Within r²SCAN+rVV10, monoclinic CrSbS4 [C2/m] is found to have an elastic constant (C46) of -6.2 GPa.
orthorhombic TaNbP2 [Imm2] was studied in r2SCAN meta-GGA, where its elastic constant (C44) equals 117 GPa, its elastic constant (C55) equals 118 GPa and its elastic constant (C66) equals 194 GPa.
Within r2SCAN meta-GGA, Hf2CrB2 [P4/mbm] is found to have an elastic constant (C11) of 368 GPa, an elastic constant (C12) of 115 GPa, an elastic constant (C13) of 109 GPa, an elastic constant (C33) of 325 GPa, an elastic constant (C44) of 189 GPa and an elastic constant (C66) of 150 GPa.
Within r2SCAN meta-GGA, triclinic Hf2ON2 [P1] is found to have an elastic constant (C44) of 112 GPa, an elastic constant (C55) of 106 GPa, an elastic constant (C66) of 105 GPa, an elastic constant (C14) of 0.1 GPa, an elastic constant (C15) of 0.7 GPa and an elastic constant (C16) of -0.2 GPa.
Within r2SCAN meta-GGA, tetragonal Ti3Ru2Ir [P4/mmm] is found to have an elastic constant (C11) of 326 GPa, an elastic constant (C12) of 212 GPa, an elastic constant (C13) of 153 GPa, an elastic constant (C33) of 417 GPa, an elastic constant (C44) of 95.7 GPa and an elastic constant (C66) of 98.0 GPa.
Within r2SCAN meta-GGA, orthorhombic Na2BO2(OH) [Pnma] is found to have an elastic constant (C44) of 1.0 GPa, an elastic constant (C55) of 24.7 GPa and an elastic constant (C66) of 13.4 GPa.
Within r2SCAN meta-GGA, monoclinic La3Ga2 [C2/c] is found to have an elastic constant (C11) of 73.7 GPa, an elastic constant (C12) of 38.2 GPa, an elastic constant (C13) of 27.6 GPa, an elastic constant (C22) of 67.9 GPa, an elastic constant (C23) of 37.3 GPa and an elastic constant (C33) of 95.2 GPa.
Within r2SCAN meta-GGA, LuP3O9 [Cc] is found to have an elastic constant (C44) of 35.2 GPa, an elastic constant (C55) of 29.5 GPa, an elastic constant (C66) of 41.6 GPa, an elastic constant (C15) of -18.0 GPa, an elastic constant (C25) of -3.5 GPa and an elastic constant (C35) of -3.5 GPa.
Mo2Te3Se [Pm] was studied in r²SCAN+rVV10, where its elastic constant (C46) equals -5.9 GPa.
tetragonal TiGa3 [I4/mmm] was studied in r2SCAN meta-GGA, where its elastic constant (C11) equals 223 GPa, its elastic constant (C12) equals 69.7 GPa, its elastic constant (C13) equals 53.7 GPa, its elastic constant (C33) equals 211 GPa, its elastic constant (C44) equals 72.1 GPa and its elastic constant (C66) equals 89.6 GPa.
Within r2SCAN meta-GGA, beta-HgB4O7 is found to have an elastic constant (C44) of 104 GPa, an elastic constant (C55) of 63.4 GPa and an elastic constant (C66) of 44.2 GPa.
Within r2SCAN meta-GGA, orthorhombic LaNiSi2 [Cmcm] is found to have an elastic constant (C44) of 91.5 GPa, an elastic constant (C55) of 64.8 GPa and an elastic constant (C66) of 86.5 GPa.
orthorhombic BaSrMnS3 [Pnma] was studied in r²SCAN+rVV10, where its elastic constant (C44) equals 25.8 GPa, its elastic constant (C55) equals 32.5 GPa and its elastic constant (C66) equals 29.5 GPa.
Within r2SCAN meta-GGA, Nb6WIr [Amm2] is found to have an elastic constant (C44) of 55.7 GPa, an elastic constant (C55) of 110 GPa and an elastic constant (C66) of 66.5 GPa.
Within r2SCAN meta-GGA, triclinic Ca(AsF6)F [P-1] is found to have an elastic constant (C24) of 2.1 GPa, an elastic constant (C25) of 1.2 GPa, an elastic constant (C26) of -20.4 GPa, an elastic constant (C34) of -7.7 GPa, an elastic constant (C35) of -8.0 GPa and an elastic constant (C36) of -2.7 GPa.
Within r2SCAN meta-GGA, rhombohedral Nb2W5 [R-3m] is found to have an elastic constant (C11) of 430 GPa, an elastic constant (C12) of 190 GPa, an elastic constant (C13) of 207 GPa, an elastic constant (C33) of 402 GPa, an elastic constant (C44) of 133 GPa and an elastic constant (C14) of -19.8 GPa.
Within r²SCAN+rVV10, triclinic C5H7BrO2Pd [P-1] is found to have an elastic constant (C45) of 2.0 GPa, an elastic constant (C46) of -1.2 GPa and an elastic constant (C56) of -0.5 GPa.
Within r2SCAN meta-GGA, monoclinic La4Co4Ga [C2/m] is found to have an elastic constant (C46) of -1.4 GPa.
orthorhombic ScNiIr [Imma] was studied in r2SCAN meta-GGA, where its elastic constant (C11) equals 292 GPa, its elastic constant (C12) equals 128 GPa, its elastic constant (C13) equals 160 GPa, its elastic constant (C22) equals 344 GPa, its elastic constant (C23) equals 152 GPa and its elastic constant (C33) equals 269 GPa.
trigonal Zr3TiMn8 [P3m1] was studied in r2SCAN meta-GGA, where its elastic constant (C11) equals 196 GPa, its elastic constant (C12) equals 29.6 GPa, its elastic constant (C13) equals 27.2 GPa, its elastic constant (C33) equals 197 GPa, its elastic constant (C44) equals 77.1 GPa and its elastic constant (C14) equals -1.0 GPa.
Within r2SCAN meta-GGA, tetragonal ScIn4 [I4/m] (remark: elastically unstable) is found to have an elastic constant (C16) of -3.2 GPa.
tetragonal Ba3SnS5 [I4/mcm] was studied in r²SCAN+rVV10, where its elastic constant (C11) equals 64.4 GPa, its elastic constant (C12) equals 21.1 GPa, its elastic constant (C13) equals 33.0 GPa, its elastic constant (C33) equals 72.4 GPa, its elastic constant (C44) equals 33.8 GPa and its elastic constant (C66) equals 23.9 GPa.
half-Heusler MnIrSb [F-43m] was studied in r2SCAN meta-GGA, where its elastic constant (C11) equals 190 GPa, its elastic constant (C12) equals 112 GPa and its elastic constant (C44) equals 49.4 GPa.
Within r²SCAN+U, FeAu2ScO6 [C2/c] is found to have an elastic constant (C11) of 273 GPa, an elastic constant (C12) of 98.9 GPa, an elastic constant (C13) of 140 GPa, an elastic constant (C22) of 302 GPa, an elastic constant (C23) of 67.2 GPa and an elastic constant (C33) of 199 GPa.